| crystal | symmetry | system | method | r2SCAN BTE lattice thermal conductivity along c at room temperature [W m⁻¹ K⁻¹] |
|---|---|---|---|---|
| chalcopyrite CuAlS2 | I-42d | temperature: 300 | r2SCAN | 6.86 |